First-principles data

a film of Ni3Si on Si(100), with segregated O was studied in r²SCAN, where its interface energy equals -0.07 J/m². Nb4N5 on Ga2AsP(110) was studied in r²SCAN, where its interface energy equals 1.77 J/m². a film of Au on InAs(110) was studied in r²SCAN, where its interface energy equals 0.498 J/m². Within r²SCAN, YPb3 on SiGe(001) is found to have an interface energy of 0.10 J/m². Within r²SCAN, a film of VRh3 on Ge(100) is found to have an interface energy of 0.08 J/m². Within r²SCAN, a film of IrSn on AlGaSb2(001) is found to have an interface energy of 0.49 J/m². Nb2AlC on GaN(0001) was studied in r²SCAN, where its interface energy equals -0.66 J/m². Within r²SCAN, TiCu2Al on InGaP2(110) is found to have an interface energy of 0.57 J/m².